Simulation summary

formula; space group; method; result
tetragonal Th3Am2O9; I-4m2; hybrid DFT (HSE06); calculated Eg^dir 1.96 eV
monoclinic La2AgP2O; C2/m; hybrid DFT (HSE06); "calculated Eg^dir 0.63 eV; calculated SOC-corrected band gap 0.57 eV"
monoclinic Tl2CeAcS4; P2/m; r²SCAN+rVV10; calculated Eg^dir 0.91 eV
Mg2ZnSe6; P21/c; hybrid DFT (HSE06); calculated Eg^dir 2.28 eV
rhombohedral LaGaTe2; R-3m; hybrid DFT (HSE06); "calculated Eg^dir 1.80 eV; calculated SOC-corrected band gap 0.65 eV; calculated direct gap Eg,dir with spin-orbit coupling included 1.68 eV"
C8H6CrO3; P21/c; hybrid DFT (HSE06); "calculated Eg^dir 4.82 eV; calculated SOC-corrected band gap 4.82 eV"
SiB4O8; C2; hybrid DFT (HSE06); calculated Eg^dir 9.43 eV
Ag2TeO3; P21/c; HSE06+D3; "calculated Eg^dir 3.34 eV; calculated SOC-corrected band gap 3.19 eV; density 7.42 g/cm³; E_compound − E_competing phases 66 meV/atom"
rhombohedral Ba4Mn3TiO12; R-3m; hybrid DFT (HSE06); calculated Eg^dir 3.64 eV
triclinic C18H18N2O8; P-1; r²SCAN+rVV10; calculated Eg^dir 2.95 eV
NaGaTe2; I-42d; r²SCAN+rVV10; calculated Eg^dir 1.97 eV
monoclinic Ta2O2(Se2O5)(SeO3)2; Pc; r²SCANh; "calculated Eg^dir 3.91 eV; density 5.45 g/cm³; E_compound − E_competing phases 9 meV/atom"